DFT results

Compound & Symmetry & Theory & Remark & Result \\
\hline
Mn-Cu-Zn compound MnCu2Zn8 & P-1 & DFT-r2SCAN & - & size of the Cu NMR quadrupolar coupling C_Q 6.23 MHz; highest Cu NQR frequency 3.17 MHz \\
Tm-Ag-Sn compound TmAgSn & P63mc & r²SCAN with spin–orbit coupling & The undoped crystal's own electrons and holes change the coefficient by 10 μV/K or more up to 10²⁰ per cm³ at 300 K, up to 10²¹ at 600 K and up to 10²¹ at 900 K, and the second set's often at heavier doping and lower temperature too. Those values, of which some even have their sign reversed, hang on the overlap, and on giving electrons and holes the same relaxation time. r2SCAN can close a real gap. In the DFT code and without spin-orbit coupling, HSE06 gives these bands no gap & intrinsic carrier concentration at room temperature 4.7e+20 cm⁻³; intrinsic carrier concentration at 600 K 5e+20 cm⁻³; intrinsic carrier concentration at 900 K 5.5e+20 cm⁻³ \\